When lanthanum yttrium oxide [R$\bar{3}$] is calculated with mBEEF, the unit cell volume (hexagonal axes) is 481.4 Å³ and the number of atoms in the cell is 30.
When LiPdSn2 [Fm-3m] is calculated with r2SCAN, the cell volume V (16 atoms) is 304.5 Å³.
When Ga$_4$HfSb$_4$Ta$_3$ [I4mm] is calculated with r2SCAN, the cell volume V is 469.5 Å³, the number of atoms in the cell is 24 and the volume per atom is 19.56 Å³.
When Ba$_{11}$C$_{60}$Ga$_9$ [Amm2] is calculated with r2SCAN+rVV10, the volume of the conventional unit cell (160 atoms) is 2451 Å³.
When LaPTe [P21/m] is calculated with r2SCAN, the unit cell volume is 343.7 Å³, the number of formula units Z is 4 and the volume per atom is 28.64 Å³.
When C$_4$CoN$_3$ [R$\bar{3}$c] is calculated with r2SCAN+rVV10, the volume of the unit cell (hexagonal axes) is 505.9 Å³, the number of formula units Z is 6 and the volume per atom is 10.54 Å³.
We ran PBEsol on TiSiN2O [Cc] and found that its volume of the conventional unit cell (Z = 4) is 283.6 Å³.
We ran r2SCAN+D3(BJ) on NbSe$_3$TeW [P3m1] and found that its unit-cell volume (Z = 1) is 135.0 Å³ and its volume per atom is 22.50 Å³.
We ran PET-MAD-S 1.6 (machine-learned potential) on AlF$_6$LiMg [P312] and found that its unit cell volume (9 atoms) is 87.74 Å³.
We ran HSE06 on AuInSn$_2$ [P4mm] and found that its unit cell volume (Z = 1) is 95.79 Å³ and its volume per atom is 23.95 Å³.
When Gd2Os [P-3m1] is calculated with r2SCAN+rVV10, the conventional cell volume (Z = 1) is 84.45 Å³.
We ran HSE06 on Ra2LaOsO6 [Fm-3m] and found that its conventional cell volume (40 atoms) is 646.0 Å³.